First-principles data

## CrRbTe$_2$O$_8$ in P-3, No. 147
r2SCAN+SOC results
remark: another spin order may be lower
M$_{tot}$ per f.u.: 3.0 Bohr magnetons

## UCa$_2$Cs$_3$Se$_6$ in C2/m, No. 12
r2SCAN+rVV10 results
M$_{tot}$ per f.u.: 0.00 Bohr magnetons